{"formula": "AgGa₃As₂Te₂", "sg": "P4̄m2, tetragonal", "xc": "DFT-LDA", "cell volume [Å³]": 203.5, "number of atoms in the cell": 8}
{"formula": "LaLuAl₂O₆", "sg": "P3̄m1, trigonal", "xc": "DFT-LDA", "volume of the unit cell (Z = 1) [Å³]": 119.0}
{"formula": "TlVO3", "sg": "C2/c", "xc": "r²SCAN", "unit-cell volume (Z = 8) [Å³]": 718.4}
{"formula": "KCuTiSe₃", "sg": "Cmc2₁, orthorhombic", "xc": "r²SCAN", "conventional cell volume (24 atoms) [Å³]": 567.8, "volume per atom [Å³]": 23.66}
{"formula": "SnSi₂N₄", "sg": "Pm, monoclinic", "xc": "MACE-MPA-0 (machine-learned potential)", "cell volume (Z = 2) [Å³]": 173.9}
{"formula": "La₄AgIn", "sg": "P2₁/m, monoclinic", "xc": "r²SCAN", "unit-cell volume [Å³]": 385.8, "number of formula units Z": 2}
{"formula": "Mo₂Fe₃Si", "sg": "P6₃/mmc, hexagonal", "xc": "r²SCAN", "conventional cell volume [Å³]": 152.5, "number of atoms in the cell": 12, "volume per atom [Å³]": 12.71}
{"formula": "1T'-tantalum ditelluride", "sg": "C2/m, monoclinic", "xc": "DFT-LDA", "conventional cell volume [Å³]": 450.9, "number of formula units Z": 6}
{"formula": "ScHfIn", "sg": "P4/nmm, tetragonal", "xc": "GGA-PBEsol", "cell volume V [Å³]": 137.1, "number of atoms in the cell": 6, "volume per atom [Å³]": 22.85}
{"formula": "MoW3Au8", "sg": "Imm2", "xc": "r²SCAN", "unit-cell volume [Å³]": 401.7, "number of formula units Z": 2}
{"formula": "Mo₂O₅ (molybdenum pentoxide)", "sg": "C2/c, monoclinic", "xc": "HSE", "conventional cell volume [Å³]": 837.2, "number of formula units Z": 8}
{"formula": "Ga₂GeSe", "sg": "I4̄2d, tetragonal", "xc": "vdW-DF-cx", "volume of the unit cell (Z = 4) [Å³]": 382.1, "volume per atom [Å³]": 23.88}
{"formula": "La2YSc3O9", "sg": "P3m1", "xc": "GGA-PBEsol", "unit cell volume (Z = 1) [Å³]": 194.1, "volume per atom [Å³]": 12.94}
{"formula": "W₄Rh", "sg": "I4/mmm, tetragonal", "xc": "GGA-PBEsol", "volume of the unit cell [Å³]": 153.9, "number of formula units Z": 2}
{"formula": "Zr₂TiN₄", "sg": "I4̄2d, tetragonal", "xc": "r²SCAN", "volume of the conventional unit cell (Z = 4) [Å³]": 300.4}
{"formula": "VNi₁₂AuZn₂", "sg": "I4/mmm, tetragonal", "xc": "r²SCAN", "unit cell volume [Å³]": 361.3, "number of formula units Z": 2, "volume per atom [Å³]": 11.29}